Calculated properties

## AgCu₂TeO₆ (space group C2/c, monoclinic), neutral Ag-site vacancy, at the Ag-rich extreme
DFT (r2SCAN) results
energy of formation with atoms fixed at their unrelaxed positions: 2.29 eV
ΔM_net: 1 μ_B

## GdBi2O4Cl (space group P4/mmm), neutral O vacancy, O-rich
DFT (r2SCAN) results
energy of formation with atoms fixed at their unrelaxed positions: 4.43 eV
ΔM_net: 0.0 μ_B